{"formula": "O6Pb2SbY", "sg": "Fm-3m", "xc": "DFT (r2SCAN)", "highest NQR line (O) [MHz]": 0.851}
{"formula": "Cs2GdI6Na", "sg": "Fm-3m", "xc": "r2SCAN+rVV10", "highest NQR line (I) [MHz]": 59.1}
{"formula": "PbS2Tl2", "sg": "P-3m1", "xc": "r2SCAN+rVV10", "highest NQR line (S) [MHz]": 0.507}